With DFT-HSE06, we obtain for AsF₂K₅O₄ (space group Amm2, no. 38) a calculated minimum direct band gap of 5.38 eV and a calculated band-gap energy (incl. SOC) of 5.38 eV.